ReTiCa2O6 (P21/m, monoclinic) by DFT (r2SCAN) -> conventional cell volume 228.8 Å³, number of atoms in the cell 20
NiIrP (P4/nmm, tetragonal) by TM -> conventional cell volume (6 atoms) 71.26 Å³
AgNaCl2 (P-4m2, tetragonal) by DFT (PBEsol) -> conventional cell volume (4 atoms) 108.3 Å³
triclinic V2CuO6 by r2SCAN+U+rVV10 -> conventional cell volume 96.39 Å³, number of formula units Z 1
Ti3TaRu3Co (P4mm) by DFT (PBEsol) -> conventional cell volume 112.9 Å³, number of atoms in the cell 8
AlPd2NiSi2 (Pnma, orthorhombic) by DFT (r2SCAN) -> conventional cell volume (24 atoms) 336.2 Å³, volume per atom 14.01 Å³
WZnO4 (P2/c, monoclinic) by DFT (PBE) -> conventional cell volume (12 atoms) 136.2 Å³
In2Ga2SbN5 (R3m) by DFT (PBEsol) -> conventional cell volume (hexagonal axes, 30 atoms) 425.9 Å³
RhTlCsCl6 (P312, trigonal) by r2SCAN+rVV10 -> conventional cell volume (9 atoms) 300.7 Å³
Na3Cl2Br (I4/mmm, tetragonal) by PW91 -> conventional cell volume (Z = 2) 297.8 Å³, volume per atom 24.82 Å³
RuZrSr2O6 (I4/m, tetragonal) by DFT (PBE) -> conventional cell volume (20 atoms) 265.8 Å³
MoFe3 (P63/mmc) by DFT (PBEsol) -> conventional cell volume 89.48 Å³, number of formula units Z 2, volume per atom 11.18 Å³
Sn2CdPb5Se8 (Cm, monoclinic) by DFT (r2SCAN) -> conventional cell volume 902.6 Å³, number of atoms in the cell 32
IrSr2O4 (Cmce, orthorhombic) by DFT (r2SCAN) -> conventional cell volume (28 atoms) 388.6 Å³, volume per atom 13.88 Å³
CoMo4Nb5 (P4/mmm, tetragonal) by DFT (r2SCAN) -> conventional cell volume (Z = 1) 162.1 Å³
InTi5 (P4/mmm, tetragonal) by N12 -> conventional cell volume (6 atoms) 104.3 Å³
SnCoGe (Pc, monoclinic) by DFT (r2SCAN) -> conventional cell volume (Z = 16) 865.4 Å³
sulvanite-type NbCu3Te4 by r2SCANh -> conventional cell volume (Z = 1) 213.3 Å³, volume per atom 26.66 Å³
Zn2Cd2SeTe3 (P3m1, trigonal) by HSE03 -> conventional cell volume (8 atoms) 245.6 Å³
ZnGeO3 (Pbam, orthorhombic) by r2SCAN+rVV10 -> conventional cell volume 217.8 Å³, number of atoms in the cell 20, volume per atom 10.89 Å³
TiCoIrAg (P4222) by PET-OMat-S (machine-learned potential) -> conventional cell volume (16 atoms) 236.2 Å³
VScCa2O6 (I4/m, tetragonal) by CHGNet 0.3.0 (machine-learned potential) -> conventional cell volume (20 atoms) 236.9 Å³
GaSb (P6/mmm, hexagonal) by DFT (r2SCAN) -> conventional cell volume (Z = 1) 48.13 Å³
Zn2BeMgTe4 (P3m1, trigonal) by r2SCAN+D3(BJ)-ATM -> conventional cell volume (8 atoms) 223.4 Å³
ZnAc2O4 (Pnma, orthorhombic) by hybrid DFT (HSE06) -> conventional cell volume 525.6 Å³, number of atoms in the cell 28
Sr3Sc4O9 (R3) by DFT (PBEsol) -> conventional cell volume (hexagonal axes) 650.9 Å³, number of formula units Z 3
ZnPdLa2 (Fm-3m, cubic) by DFT (r2SCAN) -> conventional cell volume 410.2 Å³, number of formula units Z 4
NbCu (I41/amd) by PET-MAD-S 1.6 (machine-learned potential) -> conventional cell volume (8 atoms) 120.5 Å³
PbIn3Ru2 (Pmmm, orthorhombic) by DFT (r2SCAN) -> conventional cell volume 129.8 Å³, number of atoms in the cell 6
Nb2Mo5 (I4/mmm) by DFT (r2SCAN) -> conventional cell volume 227.4 Å³, number of formula units Z 2
CsCl-type OsTi by DFT (r2SCAN) -> conventional cell volume (Z = 1) 29.31 Å³
Hf4In2N3 (R3m, rhombohedral) by DFT (r2SCAN) -> conventional cell volume (hexagonal axes, 27 atoms) 414.4 Å³, volume per atom 15.35 Å³